Zr2Ga (P-62m) / r2SCAN meta-GGA / elastic tensor component C11: 189 GPa / elastic tensor component C12: 69.5 GPa / elastic tensor component C13: 82.1 GPa / elastic tensor component C33: 156 GPa / elastic tensor component C44: 65.1 GPa